Simulation summary

A freestanding sheet of rhombohedral CaI2 (No. 166) (4 layers thick) was studied in r2SCAN+D3(BJ), where its surface ionization potential (IP) equals 6.86 eV.
Within hybrid DFT (HSE06), the (11-20) surface of Cd2ZnSe3 (P3m1) (8.4 Å film) is found to have a surface ionization potential (IP) of 6.30 eV.
Within optPBE-vdW, a (100)-oriented orthorhombic BaCaZnP2 surface (No. 36) (8.3 Å thin film) is found to have a surface ionization potential (IP) of 3.70 eV.
Within DFT (r2SCAN), a (001)-oriented tetragonal Mg2SnSiP4 surface (No. 82) (outermost layer a half-occupied layer of P, subsurface MgSn, from the bulk band edges) is found to have a surface ionization potential (IP) of 5.77 eV.
a (010)-oriented monoclinic MgGa2F6 surface (No. 15) (outermost layer 2 F, subsurface 2 F and Mg, from the bulk band edges) was studied in DFT (r2SCAN), where its surface ionization potential (IP) equals 8.09 eV.
Within DFT (r2SCAN), the Fe_Ga defect (next to 1 In, 1 S and 2 Se) in a sheet of InGa3Se3S (1 in every 12 substituted) is found to have an ionization potential (IP) of 5.53 eV.
Within DFT (r2SCAN), a (100)-oriented double perovskite Ba2InSbO6 surface (outermost layer InSbO4, subsurface O, from the bulk band edges) is found to have a surface ionization potential (IP) of 6.04 eV.
Within DFT (r2SCAN), a (010)-oriented δ-LaB3O6 surface is found to have a surface ionization potential (IP) of 6.84 eV.
The (100) surface of MgSc2S4 (Fd-3m) (ending in half a plane of Mg over 2 S, from the bulk band edges) was studied in hybrid DFT (HSE06), where its surface ionization potential (IP) equals 6.33 eV.
Within hybrid DFT (HSE06), the (11-20) face of hexagonal Ba(BF4)(PF6) (No. 189) (outermost layer 2 F, subsurface BF2 and 2 F, from the bulk band edges) is found to have a surface ionization potential (IP) of 12.48 eV.
The (11-20) surface of KAcSeTe (R3m) (4.6 Å film) was studied in SG4, where its surface ionization potential (IP) equals 4.69 eV.
The (0001) surface of Sr3ZnO4 (R-3c) was studied in DFT (r2SCAN), where its surface ionization potential (IP) equals 3.39 eV.